{"formula": "C₁₇H₁₇NO₄Zn", "sg": "C2", "xc": "hybrid DFT (HSE06)", "theoretical Eg^dir [eV]": 5.15, "theoretical band gap in the presence of spin-orbit coupling [eV]": 5.14}
{"formula": "beta-hafnium molybdate", "sg": "C2/c", "xc": "PET-OMat-S (machine-learned potential)", "lowest Γ-point phonon frequency excluding acoustic modes (imaginary reported as negative) [cm⁻¹]": 64.82}
{"formula": "Ba4As2S", "sg": "I-42d", "xc": "r2SCAN+rVV10", "C11 [GPa]": 76.4, "C12 [GPa]": 16.6, "C13 [GPa]": 15.4, "C33 [GPa]": 66.3, "C44 [GPa]": 16.4, "C66 [GPa]": 17.3}
{"formula": "ordered Sn₀.₅Ge₀.₅O₂", "sg": "Pmmm", "xc": "hybrid DFT (HSE06)", "a [Å]": 3.032, "b [Å]": 6.487, "unit cell dimension c [Å]": 6.532, "mass density [g/cm^3]": 6.601, "nearest-neighbor distance averaged over all atoms [Å]": 1.941, "shortest interatomic contact [Å]": 1.889}
{"formula": "ordered Sr₀.₅Ca₀.₅Ge₂", "sg": "F4̄3m", "xc": "DFT (r2SCAN)", "electron effective mass m* [m₀]": 0.12}
{"formula": "AuIn", "sg": "P6₃/mmc", "case": "(101̄0) slab, 11.2 Å film", "xc": "PET-OMat-S (machine-learned potential)", "γ_surf [J/m^2]": 0.45}
{"formula": "O₃ScTi", "sg": "R3̄", "xc": "r2SCAN+U", "shear modulus [GPa]": 58, "Young's modulus [GPa]": 158}
{"formula": "Br₃Cl₃CsGeSc", "sg": "P1", "xc": "DFT (r2SCAN)", "lowest Γ-point phonon frequency excluding acoustic modes (imaginary reported as negative) [cm⁻¹]": 21.30, "direction-averaged optical dielectric constant": 3.179, "zero-frequency electronic refractive index (directional average)": 1.783}
{"formula": "Co₃Ga₄", "sg": "R3̄m", "xc": "DFT (r2SCAN)", "worst-axis ρ0λ [×10⁻¹⁶ Ω m²]": 22.3}
{"formula": "SrY2Se3", "sg": "P-3m1", "xc": "r2SCAN+rVV10", "shortest Y–Se distance [Å]": 2.85, "shortest Sr–Se distance [Å]": 3.05}
{"formula": "yttrium metaborate (YB₃O₆)", "sg": "Ibam", "case": "Cl replacing O, site 8j at 0.07 0.16 0", "xc": "r2SCAN with HSE06 band edges", "(+/-) CTL above the VBM [eV]": 4.89, "(+/-) CTL below the CBM [eV]": 2.04}
{"formula": "CoV", "sg": "Pm3̄m", "xc": "DFT (LDA)", "remark": "without LO-TO splitting", "highest phonon wavenumber at q = 0 (without LO–TO splitting) [cm⁻¹]": 194}
{"formula": "AlInLi₂S₄", "sg": "I4̄", "xc": "r2SCAN+rVV10", "volume per atom [Å³/atom]": 21.0}
{"formula": "Ba₀.₇₃₃Sr₀.₂₆₇S₃", "sg": "P4̄2₁m", "case": "random alloy", "xc": "hybrid DFT (HSE06)", "theoretical band gap in the presence of spin-orbit coupling [eV]": 2.48, "theoretical bowing constant of the band gap [eV]": -0.01}
{"formula": "Cu₄HfZn", "sg": "F4̄3m", "xc": "hybrid DFT (HSE06)", "VRH Poisson's ratio": 0.284, "isotropic aggregate VP [km s⁻¹]": 4.723, "polycrystalline shear wave velocity [km s⁻¹]": 2.595, "elastic Debye temperature θD [K]": 359.1}
{"formula": "GdC6N9", "sg": "Cmcm", "xc": "DFT (r2SCAN)", "mean Bader effective charge QB of Gd [e]": 2.30, "mean Bader effective charge QB of C [e]": 1.80, "mean Bader effective charge QB of N [e]": -1.45}